r2SCAN+rVV10 predicts that RbTl2TaSe4 (I-42m) has a conventional cell volume of 508.5 Å³ and a number of formula units Z of 2.
PBEsol gives TiMo2TaSi4 (Pmm2) a conventional cell volume (8 atoms) of 117.1 Å³.
PBE gives CdZnSe2 (R3m) a conventional cell volume (hexagonal axes) of 319.0 Å³ and a number of formula units Z of 3.
r2SCAN+rVV10 gives Zr2N (I41/amd) a conventional cell volume of 195.6 Å³ and a number of atoms in the cell of 12.
PBE predicts that YAuPb (F-43m) has a conventional cell volume (Z = 4) of 321.4 Å³.
r²SCAN predicts that Sc3SbTe (P4/nmm) has a conventional cell volume (Z = 2) of 240.9 Å³.
PET-MAD-S 1.6+D3(BJ) (machine-learned potential) predicts that Cu2TeBr6 (R-3) has a conventional cell volume (hexagonal axes) of 753.6 Å³ and a number of formula units Z of 3.
r²SCAN gives YCo2Ga3 (P6/mmm) a conventional cell volume (Z = 3) of 278.5 Å³.
r²SCAN predicts that YScTe (P4/nmm) has a conventional cell volume of 150.8 Å³, a number of atoms in the cell of 6 and a volume per atom of 25.13 Å³.
rigid-ion Morse (force field) gives Ba2Er2O5 (C2/m) a conventional cell volume of 305.1 Å³ and a number of atoms in the cell of 18.
PBEsol predicts that Ca2ZrMnBi4 (P-4m2) has a conventional cell volume (8 atoms) of 217.2 Å³.
HSE06+D3 predicts that SmInS3 (Pnma) has a conventional cell volume (20 atoms) of 400.8 Å³ and a volume per atom of 20.04 Å³.
PBEsol predicts that MgCdSSe (Pmc21) has a conventional cell volume of 202.6 Å³, a number of atoms in the cell of 8 and a volume per atom of 25.33 Å³.
r²SCAN predicts that YTaO4 (P-4m2) has a conventional cell volume (6 atoms) of 68.35 Å³ and a volume per atom of 11.39 Å³.
r2SCAN+rVV10 predicts that LiIrS2 (P-3m1) has a conventional cell volume of 62.60 Å³ and a number of atoms in the cell of 4.
rSCAN gives β-CsCl a conventional cell volume (8 atoms) of 342.4 Å³.
PBEsol predicts that RhPtAl2 (Pmmm) has a conventional cell volume (4 atoms) of 54.90 Å³ and a volume per atom of 13.72 Å³.
r²SCAN gives RbSc(SO4)2 (P-3c1) a conventional cell volume of 364.8 Å³ and a number of formula units Z of 2.
PBE predicts that LiAlSe2 (Pna21) has a conventional cell volume of 380.8 Å³ and a number of formula units Z of 4.
vdW-DF2 gives HfMoS2Te2 (P-6m2) a conventional cell volume (6 atoms) of 159.8 Å³.
PBEsol gives GaBiS3 (P21/m) a conventional cell volume of 233.4 Å³, a number of formula units Z of 2 and a volume per atom of 23.34 Å³.
WC gives Cd2Sn2S3Te (Pmmm) a conventional cell volume of 190.3 Å³ and a number of atoms in the cell of 8.
OFR2 predicts that B19 TiPd has a conventional cell volume (4 atoms) of 60.77 Å³.
r²SCAN gives HfO2 (P3121) a conventional cell volume of 218.8 Å³ and a number of atoms in the cell of 9.
LDA predicts that B2 AuLi has a conventional cell volume (2 atoms) of 27.75 Å³.
r²SCAN gives Al4N3P (R3m) a conventional cell volume (hexagonal axes) of 297.4 Å³ and a number of formula units Z of 3.
r²SCAN predicts that CoCu2In4 (R-3m) (remark: doubtful) has a conventional cell volume (hexagonal axes, 21 atoms) of 388.9 Å³.
PET-MAD-S 1.6 (machine-learned potential) gives TlInAl2Po4 (I422) a conventional cell volume (16 atoms) of 552.4 Å³.
r²SCAN predicts that Cu(N2)(AsF6) (P212121) has a conventional cell volume (Z = 4) of 596.8 Å³.
r²SCAN predicts that Ba2MnTeO6 (Fm-3m) (remark: not the ground state) has a conventional cell volume of 556.1 Å³ and a number of formula units Z of 4.
HSEsol+SOC gives Zr3W (Immm) a conventional cell volume of 165.1 Å³ and a number of formula units Z of 2.
CHGNet 0.3.0 (machine-learned potential) predicts that CsCl-type RuSi (Pm-3m) has a conventional cell volume (Z = 1) of 25.35 Å³.